Computed values

DFT (r2SCAN) gives C14 FeBe2 (space group P63/mmc) a unscreened plasma energy of free electrons of 4.31 eV, a least unscreened plasma energy over polarisations of 3.95 eV, a lowest plasmon of 21.79 eV, a plasmonic quality −ε1/ε2 at 633 nm of 0.10, a sunlight absorbed by an opaque piece of 41 % and a daylight through a 10 nm film of 23 %.
DFT (r2SCAN) gives V5Ru4Ir (space group P4/mmm) a unscreened plasma energy of free electrons of 4.47 eV, a least unscreened plasma energy over polarisations of 2.84 eV, a lowest plasmon of 10.91 eV, a sunlight absorbed by an opaque piece of 36 %, a daylight through a 10 nm film of 11 % and a width of hyperbolic range of 0.00 eV.
DFT (r2SCAN) gives Nb2PdAl (space group P4/mmm) a unscreened plasma energy of free electrons of 6.02 eV, a least unscreened plasma energy over polarisations of 4.38 eV, a lowest plasmon of 17.51 eV, a plasmonic quality −ε1/ε2 at 633 nm of 0.40, a sunlight absorbed by an opaque piece of 34 % and a daylight through a 10 nm film of 25 %.
DFT (r2SCAN) gives MnPd5Sn (space group P4/mmm) a unscreened plasma energy of free electrons of 5.39 eV, a least unscreened plasma energy over polarisations of 5.18 eV, a lowest plasmon of 9.09 eV, a plasmonic quality −ε1/ε2 at 633 nm of 0.10, a sunlight absorbed by an opaque piece of 39 % and a daylight through a 10 nm film of 19 %.
DFT (r2SCAN) predicts that CdPdRh2O6 (space group Cmmm) has a unscreened plasma energy of free electrons of 2.04 eV, a least unscreened plasma energy over polarisations of 1.21 eV, a lowest plasmon of 8.35 eV, a sunlight absorbed by an opaque piece of 69 %, a daylight through a 10 nm film of 51 % and a width of hyperbolic range of 0.00 eV.
DFT (r2SCAN) predicts that Zr3TaRu4 (space group R-3m) has a unscreened plasma energy of free electrons of 4.68 eV, a least unscreened plasma energy over polarisations of 4.50 eV, a lowest plasmon of 12.52 eV, a sunlight absorbed by an opaque piece of 44 %, a daylight through a 10 nm film of 20 % and a width of hyperbolic range of 0.00 eV.
r²SCAN+rVV10 gives TlBa5I4 (space group I4/m) a unscreened plasma energy of free electrons of 1.83 eV, a least unscreened plasma energy over polarisations of 1.67 eV, a lowest plasmon of 7.83 eV, a sunlight absorbed by an opaque piece of 65 %, a daylight through a 10 nm film of 63 % and a width of hyperbolic range of 0.00 eV.
DFT (r2SCAN) predicts that CaZn3 (space group Pnma) has a unscreened plasma energy of free electrons of 4.63 eV, a least unscreened plasma energy over polarisations of 4.26 eV, a lowest plasmon of 11.42 eV, a plasmonic quality −ε1/ε2 at 633 nm of 0.49, a sunlight absorbed by an opaque piece of 31 % and a daylight through a 10 nm film of 25 %.
r²SCAN+rVV10 gives C16H8Br6IS12 (space group P-1) a unscreened plasma energy of free electrons of 0.78 eV, a least unscreened plasma energy over polarisations of 0.04 eV, a lowest plasmon of 0.52 eV, an interband onset of 1.16 eV, a width of clear window above plasmon of 0.64 eV and a sunlight absorbed by an opaque piece of 84 %.
DFT (r2SCAN) gives Mg4Cu2Zn (space group R-3m) a unscreened plasma energy of free electrons of 6.81 eV, a least unscreened plasma energy over polarisations of 6.35 eV, a lowest plasmon of 11.54 eV, a plasmonic quality −ε1/ε2 at 633 nm of 0.55, a sunlight absorbed by an opaque piece of 21 % and a daylight through a 10 nm film of 17 %.
DFT (r2SCAN) predicts that WMo2Ru5 (space group Fmm2) has a unscreened plasma energy of free electrons of 4.87 eV, a least unscreened plasma energy over polarisations of 4.48 eV, a lowest plasmon of 10.96 eV, a sunlight absorbed by an opaque piece of 32 %, a daylight through a 10 nm film of 9 % and a width of hyperbolic range of 0.00 eV.
DFT (r2SCAN) gives CaMg7Zn5 (space group Imm2) a unscreened plasma energy of free electrons of 5.18 eV, a least unscreened plasma energy over polarisations of 4.86 eV, a lowest plasmon of 11.44 eV, a plasmonic quality −ε1/ε2 at 633 nm of 1.1, a sunlight absorbed by an opaque piece of 20 % and a daylight through a 10 nm film of 18 %.
DFT (r2SCAN) predicts that Sr2PdPt4Sb3 (space group P-4m2) has a unscreened plasma energy of free electrons of 4.18 eV, a least unscreened plasma energy over polarisations of 3.04 eV, a lowest plasmon of 13.14 eV, a plasmonic quality −ε1/ε2 at 633 nm of 0.04, a sunlight absorbed by an opaque piece of 46 % and a daylight through a 10 nm film of 34 %.
DFT (r2SCAN) predicts that ordered In0.2Ga0.6Al0.2 (space group C2/m) has a unscreened plasma energy of free electrons of 6.68 eV, a least unscreened plasma energy over polarisations of 6.11 eV, a lowest plasmon of 13.12 eV, a plasmonic quality −ε1/ε2 at 633 nm of 1.2, a sunlight absorbed by an opaque piece of 16 % and a daylight through a 10 nm film of 9 %.
DFT (r2SCAN) gives VNi2Ir (space group I-4m2) a unscreened plasma energy of free electrons of 4.25 eV, a least unscreened plasma energy over polarisations of 3.89 eV, a lowest plasmon of 12.08 eV, a sunlight absorbed by an opaque piece of 34 %, a daylight through a 10 nm film of 6 % and a width of hyperbolic range of 0.00 eV.
DFT (r2SCAN) gives Ta3Si (space group Pnma) a unscreened plasma energy of free electrons of 2.39 eV, a least unscreened plasma energy over polarisations of 1.92 eV, a lowest plasmon of 21.04 eV, a sunlight absorbed by an opaque piece of 42 %, a daylight through a 10 nm film of 18 % and a width of hyperbolic range of 0.00 eV.